Calculated properties

Within r2SCAN+rVV10, amorphous Si75La11Ba8K6 oxide (remark: a learned potential made the glass) is found to have a mean Born charge (Ba) of 2.61 e, a mean Born charge (K) of 1.21 e, a mean Born charge (La) of 3.76 e, a mean Born charge (O) of -1.74 e and a mean Born charge (Si) of 3.20 e.
amorphous In66Sn20Mg14 oxide was studied in r2SCAN+rVV10 (remark: a learned potential made the glass), where its mean Born charge (In) equals 3.28 e, its mean Born charge (Mg) equals 2.08 e, its mean Born charge (O) equals -2.12 e and its mean Born charge (Sn) equals 3.95 e.
Within r2SCAN+rVV10, non-crystalline Ta₀.₆₇Bi₀.₂₁Al₀.₀₆W₀.₀₆Ox (remark: a learned potential made the glass) is found to have a mean Born charge (Al) of 3.31 e, a mean Born charge (Bi) of 4.51 e, a mean Born charge (O) of -2.43 e, a mean Born charge (Ta) of 6.02 e and a mean Born charge (W) of 5.80 e.
Within r2SCAN+rVV10, amorphous Hf60Al16Zr16La8 oxide (remark: a learned potential made the glass) is found to have a mean Born charge (Al) of 2.95 e, a mean Born charge (Hf) of 4.93 e, a mean Born charge (La) of 4.27 e, a mean Born charge (O) of -2.44 e and a mean Born charge (Zr) of 5.09 e.
Within r2SCAN+rVV10, non-crystalline Al₀.₃₆Ge₀.₃Zr₀.₁₉La₀.₁₅Ox (remark: a learned potential made the glass) is found to have a mean Born charge (Al) of 2.87 e, a mean Born charge (Ge) of 3.48 e, a mean Born charge (La) of 4.08 e, a mean Born charge (O) of -2.07 e and a mean Born charge (Zr) of 4.73 e.
non-crystalline Al₀.₅₅Si₀.₂₉Na₀.₁₆Ox was studied in r2SCAN+rVV10 (remark: a learned potential made the glass), where its mean Born charge (Al) equals 2.65 e, its mean Born charge (Na) equals 1.10 e, its mean Born charge (O) equals -1.70 e and its mean Born charge (Si) equals 3.05 e.
Within r2SCAN+rVV10, amorphous Si2N2O (remark: a learned potential made the glass) is found to have a mean Born charge (N) of -2.27 e, a mean Born charge (O) of -1.94 e and a mean Born charge (Si) of 3.25 e.
amorphous Ti59La41 oxide was studied in r2SCAN+rVV10 (remark: a learned potential made the glass), where its mean Born charge (La) equals 4.36 e, its mean Born charge (O) equals -2.53 e and its mean Born charge (Ti) equals 4.69 e.
non-crystalline Ge–Se–S (31 at.% Ge, 46 at.% Se and 23 at.% S) was studied in r2SCAN+rVV10 (remark: a learned potential made the glass), where its mean Born charge (Ge) equals 2.44 e, its mean Born charge (S) equals -1.36 e and its mean Born charge (Se) equals -0.95 e.
non-crystalline indium zinc oxide (In₀.₉₄Zn₀.₀₆O₁.₄₇) was studied in r2SCAN+rVV10 (remark: a learned potential made the glass), where its mean Born charge (In) equals 3.25 e, its mean Born charge (O) equals -2.16 e and its mean Born charge (Zn) equals 2.16 e.
non-crystalline hafnium silicon oxide (Si/(Hf+Si) = 0.05) was studied in r2SCAN+rVV10 (remark: a learned potential made the glass), where its mean Born charge (Hf) equals 4.97 e, its mean Born charge (O) equals -2.45 e and its mean Born charge (Si) equals 3.71 e.
Within r2SCAN+rVV10, non-crystalline Ga₀.₅Si₀.₃W₀.₂Ox (remark: a learned potential made the glass) is found to have a mean Born charge (Ga) of 2.98 e, a mean Born charge (O) of -1.75 e, a mean Born charge (Si) of 3.39 e and a mean Born charge (W) of 4.54 e.
non-crystalline silicon titanium oxide (Ti/(Si+Ti) = 0.21) was studied in r2SCAN+rVV10 (remark: a learned potential made the glass; the cells have voids), where its mean Born charge (O) equals -1.75 e, its mean Born charge (Si) equals 3.43 e and its mean Born charge (Ti) equals 3.80 e.
non-crystalline Ti₀.₄₂Bi₀.₃₃Nb₀.₂₅Ox was studied in r2SCAN+rVV10 (remark: a learned potential made the glass), where its mean Born charge (Bi) equals 4.64 e, its mean Born charge (Nb) equals 6.24 e, its mean Born charge (O) equals -2.69 e and its mean Born charge (Ti) equals 5.13 e.
non-crystalline Si-Y-O-N (cation ratio Si:Y = 61:39, N/(N+O) = 0.14) was studied in r2SCAN+rVV10 (remark: a learned potential made the glass), where its mean Born charge (N) equals -2.26 e, its mean Born charge (O) equals -1.97 e, its mean Born charge (Si) equals 3.22 e and its mean Born charge (Y) equals 3.69 e.
Within r2SCAN+rVV10, non-crystalline In₀.₃₁Sn₀.₂₇Ga₀.₂₃Zn₀.₁₉Ox (remark: a learned potential made the glass) is found to have a mean Born charge (Ga) of 2.98 e, a mean Born charge (In) of 3.28 e, a mean Born charge (O) of -2.09 e, a mean Born charge (Sn) of 4.01 e and a mean Born charge (Zn) of 2.20 e.
non-crystalline As–Te–Se (5 at.% As, 9 at.% Te and 86 at.% Se) was studied in r2SCAN+rVV10 (remark: a learned potential made the glass), where its mean Born charge (As) equals 1.64 e, its mean Born charge (Se) equals -0.19 e and its mean Born charge (Te) equals 0.90 e.
non-crystalline B₀.₅₂Si₀.₄₈Ox was studied in r2SCAN+rVV10 (remark: a learned potential made the glass), where its mean Born charge (B) equals 2.22 e, its mean Born charge (O) equals -1.57 e and its mean Born charge (Si) equals 3.26 e.
Within r2SCAN+rVV10, non-crystalline Si₀.₆₇P₀.₂Zr₀.₁₃Ox (remark: a learned potential made the glass) is found to have a mean Born charge (O) of -1.70 e, a mean Born charge (P) of 3.58 e, a mean Born charge (Si) of 3.37 e and a mean Born charge (Zr) of 4.54 e.
non-crystalline Ga₀.₄₁In₀.₃₁Ge₀.₁₅Sn₀.₁₃Ox was studied in r2SCAN+rVV10 (remark: a learned potential made the glass), where its mean Born charge (Ga) equals 3.01 e, its mean Born charge (Ge) equals 3.56 e, its mean Born charge (In) equals 3.33 e, its mean Born charge (O) equals -2.03 e and its mean Born charge (Sn) equals 4.01 e.